Computed values

At the DFT-r2SCAN level, EuRhO3 (Pnma) shows a unit cell volume of 237.2 Å³ and a number of atoms in the cell of 20.
According to r2SCAN+rVV10, BeTiN2 (P-3m1, trigonal) has a unit cell volume of 76.24 Å³ and a number of formula units Z of 2.
According to r2SCAN+rVV10, ordered Na0.25Li0.75I (Pca21, orthorhombic) has a cell volume V of 1103 Å³ and a number of atoms in the cell of 32.
According to SevenNet-l3i5+D3(BJ) (machine-learned potential), KAlZr2O6 (Amm2, orthorhombic) has a conventional cell volume (Z = 2) of 366.9 Å³ and a volume per atom of 18.34 Å³.
At the r2SCAN+U level, Cs2CeCuF6 (Fm-3m) shows a unit cell volume (40 atoms) of 756.4 Å³.
According to DFT-r2SCAN, ScRhSi (Pnma, orthorhombic) has a unit cell volume of 190.9 Å³, a number of formula units Z of 4 and a volume per atom of 15.91 Å³.
At the DFT-r2SCAN level, Rb3RhF6 (C2/m, monoclinic) shows a cell volume (20 atoms) of 373.6 Å³.
According to DFT-r2SCAN, Mg5S4Se (R3m, rhombohedral) has a volume of the unit cell (hexagonal axes) of 701.3 Å³ and a number of formula units Z of 3.